ordered GaTe$_{0.5}$Se$_{0.5}$ (R3m), nanosheet, 3L; PBE+D3(BJ); cleaving energy 0.3 J/m^2
InTe (P63/mmc), sheet, 1 layer; PET-OMat-S+D3(BJ) (machine-learned potential); cleaving energy 0.3 J/m^2
Bi1 Sb1 Te3 (P2/m), nanosheet, 2L; PBE+D3(BJ); cleaving energy 0.4 J/m^2
Pt3 Se4 Te2 (P3m1), nanosheet, 2L; PBE+D3(BJ); cleaving energy 0.8 J/m^2
Ga1 S3 Sc1 (P3m1), nanosheet, layer count 1; PET-OMAD-S+D3(BJ) (machine-learned potential); cleaving energy 0.7 J/m^2
orthorhombic GeSe, nanosheet, 2L; DFT-LDA; cleaving energy 0.5 J/m^2
CdI2-type MgI$_2$ (P$\bar{3}$m1), nanosheet, 4L; PBE+D3(BJ); cleaving energy 0.2 J/m^2
H4 O3 Sr1 (Pmc2$_1$), nanosheet, 2L; MACE-MPA-0+D3(BJ) (machine-learned potential); cleaving energy 1.2 J/m^2
I1 N1 Ta1 (P3m1), nanosheet, 2L; vdW-DF-cx; cleaving energy 0.5 J/m^2
S1 Se1 Ta1 (P6$_3$mc), nanosheet, 2L; vdW-DF-C09; cleaving energy 0.6 J/m^2
GeSSe (P3m1), sheet, 3 layers; r2SCAN+D3(BJ); cleaving energy 0.3 J/m^2
BN (Fmm2), sheet, 5 layers; DFT-LDA (remark: doubtful: it includes the strain energy of another functional's geometry); cleaving energy 0.1 J/m^2
ordered GaSe$_{0.5}$S$_{0.5}$ (P3m1), nanosheet, 2L; PBE+D3; cleaving energy 0.3 J/m^2
S1 Se1 W1 (Cm), nanosheet, 2L; MACE-MPA-0+D3(BJ) (machine-learned potential); cleaving energy 0.5 J/m^2
Ge1 Se6 Sn2 (R$\bar{3}$), nanosheet, layer count 1; PBE+D3(BJ); cleaving energy 0.4 J/m^2
As1 Ge1 Se1 (Pnna), nanosheet, layer count 1; PET-OMat-S+D3(BJ) (machine-learned potential); cleaving energy 0.3 J/m^2